{"compound": "Eu₃VO₅(OH)₃", "space_group": "P2₁/m", "system": "recoil-free γ-ray resonance absorption by europium-151", "method": "DFT (r2SCAN)", "site-averaged isomer shift δIS (rel. to EuF₃) [mm/s]": -3.1}